Simulation summary

According to PBEsol, Ti4IrAu in P4/mmm has a unit cell volume of 94.46 Å³ and a number of atoms in the cell of 6.

According to LDA, BaSrF2 in R-3m has a unit cell volume (hexagonal axes) of 307.2 Å³, a number of atoms in the cell of 12 and a volume per atom of 25.60 Å³.

At the HSE06 level, MnCrAl in P4/nmm shows a unit cell volume (6 atoms) of 70.35 Å³.

According to MACE-MPA-0 (machine-learned potential), Mn4VPtC2 in Immm (remark: doubtful: it relaxed to a cell whose proportions differ from the given one's by over 8%) has a unit cell volume of 167.7 Å³ and a number of formula units Z of 2.

At the r2SCAN+rVV10 level, Pb4SnTe5 in R-3m shows a unit cell volume (hexagonal axes, Z = 3) of 1011 Å³.

At the SevenNet-0 (machine-learned potential) level, alpha-CsSnI3 in Pm-3m shows a unit cell volume of 247.5 Å³ and a number of atoms in the cell of 5.

According to r2SCAN, BaYO(BO3) in Pnma has a unit cell volume of 416.6 Å³, a number of atoms in the cell of 28 and a volume per atom of 14.88 Å³.

At the MACE-MPA-0 (machine-learned potential) level, TiZnIn in P6_3/mmc shows a unit cell volume of 105.5 Å³ and a number of atoms in the cell of 6.

At the PET-OMat-S (machine-learned potential) level, Mg2HgZnSeS3 in Cm shows a unit cell volume (16 atoms) of 385.3 Å³.

According to PBEsol, GeSi2 in Imma has a unit cell volume (Z = 4) of 250.4 Å³.

According to r2SCAN, Li4RhH5 in I4/mmm has a unit cell volume of 165.2 Å³ and a number of atoms in the cell of 20.

According to r2SCAN, CoPtNi3Al3 in P4mm has a unit cell volume of 94.90 Å³, a number of atoms in the cell of 8 and a volume per atom of 11.86 Å³.